{"formula": "ZnHgMgTe3", "sg": "Imm2, orthorhombic", "xc": "HSE06", "longest center-to-vertex distance in the Mg coordination polyhedron [angstrom]": 2.792}